NaHoSe2 in R-3m, holes; r2SCAN + spin-orbit coupling; highest power factor over relaxation time (with a coefficient of at least 100 microvolt per K, 300 K) 5.7 ×10¹⁰ W/(m K² s)
TaNiPt in C2/m, pressure: 6 GPa; CHGNet 0.3.0 (machine-learned potential); volume 14.4 Å³/atom
ordered Sc3Se0.5S1.5 in P2_1/m; DFT-r2SCAN; field gradient Vzz (Se) 6.02 ×10²¹ V/m²; field gradient's asymmetry (Se) 0.55
VF4 in C2/m; r2SCAN+U+rVV10; mean field temperature 38 K; Curie Weiss temperature 38 K
Na2YbGeO4 in I-42m; DFT-r2SCAN; mean phonon frequency 309 cm-1; Debye temperature of the mean phonon frequency 592 K; widest phonon gap 186 cm-1; zero point energy 57.4 meV/atom; isochoric specific heat at 298 K 0.454 J/(g K)
Ni2Rh3Ir2 in P-1; DFT-r2SCAN; electrons per atom (filled shells, Ni 3d) 8.7; band centre from the Fermi level (filled shells, Ni 3d) -2.04 eV; electrons per atom (filled shells, Rh 4d) 8.2; band centre from the Fermi level (filled shells, Rh 4d) -3.25 eV; electrons per atom (filled shells, Ir 5d) 7.8; band centre from the Fermi level (filled shells, Ir 5d) -3.84 eV
Ag2CuIn4 in C2/m; PET-OMat-S (machine-learned potential); volume 22.1 Å³/atom
Ga2AlAs3 in P31m; DFT-HSE06; calculated band gap 1.52 eV
Ba2La2NiTe2O12 in R-3, neutral missing O atom (next to 1 Te), 38-atom cell, μi = μi(pure element); DFT-HSE06 (remark: doubtful: it includes the strain energy of another functional's geometry); formation energy 2.52 eV
Ta2Ru3Rh3 in Pmmm; DFT-r2SCAN; states at the Fermi level 0.89 per eV per atom
BaCaSi in P4/nmm, for T = 300 K; DFT-r2SCAN; median free path (heat carriers) 7.8 nm; median speed (heat carriers) 2.0 km/s; median lifetime (heat carriers) 5.6 ps
LaPtSb in F-43m; r2SCAN + spin-orbit coupling; valence split off energy 0.62 eV; valence spin splitting 8 meV; conduction spin splitting 0.00 meV
BaSrNiGa in R3m; r2SCAN+rVV10; colour CIELAB (L*) 80; colour CIELAB (a*) 2; colour CIELAB (b*) 6; colour CIELAB (C*) 7
monoclinic Cu2SnS3; r2SCANh; calculated band gap 0.55 eV
chalcopyrite BeCN2 in I-42d, (110) surface plane; DFT-r2SCAN; surface energy 1.82 J/m2
PbZrO3 in R-3c; DFT-HSE06; calculated smallest direct gap 3.796 eV